Task: estimate the r²SCAN result for GdPdGa2 in Cmcm.
Answer: shear modulus of elasticity 50 GPa and Young's modulus (Y) 130 GPa

Task: estimate the r²SCAN result for Gd2PtGe in Amm2.
Answer: shear modulus of elasticity 40 GPa and Young's modulus (Y) 106 GPa

Task: estimate the r²SCAN result for La3Lu4Th4 in I4/mmm.
Answer: shear modulus of elasticity 25 GPa and Young's modulus (Y) 62 GPa

Task: estimate the r²SCAN result for Na2Si2O5 in Pna21.
Answer: shear modulus of elasticity 33 GPa and Young's modulus (Y) 79 GPa
Experiment gives Na2Si2O5 (amorphous) a shear modulus of 22.9 GPa and a Young's modulus of 60.3 GPa.

Task: estimate the r²SCAN result for LiLaIr2H6 in Fm-3m.
Answer: shear modulus of elasticity 39 GPa and Young's modulus (Y) 108 GPa

Task: estimate the r²SCAN result for W2OsB2 in Immm.
Answer: shear modulus of elasticity 174.4 GPa and Young's modulus (Y) 450 GPa

Q: What does r²SCAN give for thortveitite-type indium disilicate?
A: The shear modulus of elasticity is 69 GPa and the Young's modulus (Y) is 182 GPa.

Task: estimate the PBE result for Pr2Mo2Si4C in Cmmm.
Answer: shear modulus of elasticity 73.5 GPa and Young's modulus (Y) 187 GPa

Q: What does PBE give for Li5AlS4 in P21/m?
A: The shear modulus of elasticity is 14 GPa and the Young's modulus (Y) is 37 GPa.

Task: estimate the r²SCAN result for Ti2CSe in P63/mmc.
Answer: shear modulus of elasticity 125 GPa and Young's modulus (Y) 302 GPa

Task: estimate the r²SCAN result for LiHfIr2H6 in Fm-3m.
Answer: shear modulus of elasticity 31 GPa and Young's modulus (Y) 87 GPa

Q: What does r2SCAN+rVV10 give for Ca2AsBr in R-3m?
A: The shear modulus of elasticity is 23.4 GPa and the Young's modulus (Y) is 58 GPa.

Q: What does r2SCAN+rVV10 give for MnCoP8 in C2?
A: The shear modulus of elasticity is 118.9 GPa and the Young's modulus (Y) is 280 GPa.

Task: estimate the r²SCAN result for CuCdO2 in C2.
Answer: shear modulus of elasticity 25 GPa and Young's modulus (Y) 67 GPa

Q: What does r2SCAN+rVV10 give for SrV2O6 (strontium metavanadate) in C2/m (ISPIN = 1)?
A: The shear modulus of elasticity is 29.2 GPa and the Young's modulus (Y) is 74.5 GPa.

Q: What does PBE give for WIr in Cmcm?
A: The shear modulus of elasticity is 77 GPa and the Young's modulus (Y) is 214 GPa.